Task: estimate the DFT-r2SCAN result for cerium vanadate (space group No. 11) (remark: the magnetic order is undecided).
Answer: magnetic moment 1.00 μB/formula unit

Q: What does DFT-r2SCAN give for C14 TmMg<sub>2</sub> (remark: 4f moments left out)?
A: The magnetic moment is 0.00 μB/formula unit.

Q: What does DFT-r2SCAN give for PbCuF8 (space group C2/m)?
A: The magnetic moment is 0.00 μB/formula unit.

Q: What does DFT-r2SCAN give for CsEuP<sub>4</sub>O<sub>12</sub> (space group No. 14)?
A: The magnetic moment is 6.00 μB/formula unit.

Task: estimate the r2SCAN+rVV10 result for silver sulfide bromide (space group No. 221).
Answer: magnetic moment 0.00 μB/formula unit

Task: estimate the DFT-PBEsol result for CaRuB (space group No. 129).
Answer: magnetic moment 0.00 μB/formula unit

Task: estimate the DFT-r2SCAN result for Fe3Co4 (space group I4/mmm).
Answer: magnetic moment 15.99 μB/formula unit

Q: What does DFT-r2SCAN give for Be<sub>3</sub>Zn<sub>2</sub>SiP<sub>2</sub> (space group No. 44)?
A: The magnetic moment is 0.00 μB/formula unit.

Q: What does vdW-DF give for CoPt3 (space group Pm-3m)?
A: The magnetic moment is 2.97 μB/formula unit.

Q: What does DFT-r2SCAN give for Mn2Co5Ir9 (space group P-6m2)?
A: The magnetic moment is 5.85 μB/formula unit.

Task: estimate the r2SCAN+rVV10 result for BaMnSb<sub>2</sub> (space group No. 139).
Answer: magnetic moment 0.00 μB/formula unit

Q: What does r2SCAN+U give for NaBi<sub>2</sub>FeO<sub>6</sub> (space group No. 4)?
A: The magnetic moment is 0.00 μB/formula unit.

Q: What does DFT-PBEsol give for FeSb2O4 (space group P42/mbc) (remark: in its own antiferromagnetic order)?
A: The magnetic moment is 0.00 μB/formula unit.

Q: What does r2SCAN+U give for Na<sub>4</sub>PuMo<sub>4</sub>O<sub>16</sub> (space group No. 88)?
A: The magnetic moment is 4.0 μB/formula unit.

Q: What does GAM give for Fe4Ni5PtCu2 (space group I4/mmm) (remark: another spin order may be lower)?
A: The magnetic moment is 14.48 μB/formula unit.

Task: estimate the DFT-PBE result for La<sub>2</sub>Ge<sub>2</sub>Te (space group No. 139).
Answer: magnetic moment 0.00 μB/formula unit

Q: What does DFT-PBE give for MgZrSb (space group No. 129)?
A: The magnetic moment is 0.00 μB/formula unit.

Q: What does DFT-r2SCAN give for Sr<sub>3</sub>Hg<sub>2</sub>Tl (space group No. 65)?
A: The magnetic moment is 0.00 μB/formula unit.

Task: estimate the PBE+U result for Pb<sub>2</sub>VReO<sub>6</sub> (space group No. 12) (remark: another spin order may be lower).
Answer: magnetic moment 2.0 μB/formula unit

Task: estimate the DFT-r2SCAN result for Ge<sub>5</sub>Si<sub>3</sub>O<sub>16</sub> (space group No. 5).
Answer: magnetic moment 0.00 μB/formula unit

Task: estimate the DFT (LDA) result for SnReSe4 (space group P2/m).
Answer: magnetic moment 0.19 μB/formula unit

Q: What does DFT-r2SCAN give for Mg<sub>2</sub>WFe (space group No. 129) (remark: the magnetic order is undecided)?
A: The magnetic moment is 2.70 μB/formula unit.

Task: estimate the r2SCAN+U result for NiSi<sub>2</sub>O<sub>5</sub> (space group No. 2).
Answer: magnetic moment 0.00 μB/formula unit

Task: estimate the DFT-r2SCAN result for V2FeAl (space group I4/mmm).
Answer: magnetic moment 2.66 μB/formula unit